* monoclinic SiP2O7 in P21/c, (110) surface, ending in O over half a plane of O, O, PO, PO, half a plane of O and O: r2SCAN theoretical forbidden gap width at the crystal surface 4.86 eV
* SrZr4(AsO4)6 (01-12) surface in No. 148, top layer As, then O: r2SCAN theoretical forbidden gap width at the crystal surface 3.95 eV
* triclinic bismuth niobate (011) surface, top layer O, then O, O and Nb: r2SCAN theoretical forbidden gap width at the crystal surface 3.05 eV
* Y3GaO6 (110) surface in No. 36, top layer O, then Y: r2SCAN theoretical forbidden gap width at the crystal surface 4.06 eV
* BaLaAgSe3 (011) surface in No. 63, top layer Ag, then Se: r2SCAN+rVV10 theoretical forbidden gap width at the crystal surface 1.46 eV
* La2MgVO6 (11-20) surface in No. 148, top layer O, then O and O: r2SCAN+U theoretical forbidden gap width at the crystal surface 1.01 eV
* CsBi2Br7 (011) surface in No. 2, top layer 2 Br, then CsBr: r2SCAN+rVV10 theoretical forbidden gap width at the crystal surface 3.06 eV
* BaCN2 in R-3c, (10-10) surface, ending in N over Ba: r2SCAN theoretical forbidden gap width at the crystal surface 2.58 eV
* kukharenkoite-(La) (Ba2La(CO3)3F), (100) slab, top layer 2 O, then O: r2SCAN theoretical forbidden gap width at the crystal surface 4.64 eV
* C7H3AgN2O6 (001) surface in No. 14, top layer O, then Ag: r2SCAN+rVV10 theoretical forbidden gap width at the crystal surface 1.16 eV